According to r2SCAN+rVV10, Cl6NbTl2 (I4/mmm) has a nearest neighbours (Nb–Cl) of 2.37 Å and a nearest neighbours (Tl–Cl) of 3.43 Å. According to r2SCAN+rVV10, C34H28N4 (C2/m) has a nearest neighbours (C–H) of 1.08 Å, a nearest neighbours (C–N) of 1.15 Å and a nearest neighbours (C–C) of 1.36 Å. At the DFT (r2SCAN) level, IrNi3Sb8 (P2/m) shows a nearest neighbours (Ni–Sb) of 2.54 Å and a nearest neighbours (Ir–Sb) of 2.63 Å. At the r2SCAN+rVV10 level, Cs2Sb2Se5 (P-1) shows a nearest neighbours (Se–Se) of 2.41 Å, a nearest neighbours (Sb–Se) of 2.57 Å and a nearest neighbours (Cs–Se) of 3.55 Å. According to DFT (r2SCAN), Li2PuPd2P2 (R-3m) has a nearest neighbours (Pd–P) of 2.40 Å, a nearest neighbours (Li–P) of 2.53 Å and a nearest neighbours (Pu–P) of 3.01 Å. According to r2SCAN+rVV10, TeV (P4/nmm) has a nearest neighbours (V–Te) of 2.69 Å. At the DFT (r2SCAN) level, C2CuInTi4 (P-6m2) shows a nearest neighbours (Ti–C) of 2.10 Å, a nearest neighbours (Ti–Cu) of 2.73 Å and a nearest neighbours (Ti–In) of 3.02 Å. According to DFT (r2SCAN), ScNi (Pm-3m) has a nearest neighbours (Sc–Ni) of 2.72 Å.